Simulation summary

| compound | symmetry | method | conventional cell volume [Å³] | number of formula units Z | volume per atom [Å³] |
|---|---|---|---|---|---|
| orthorhombic HfPb | Cmcm | GGA-PBEsol | 190.7 | 4 | 23.84 |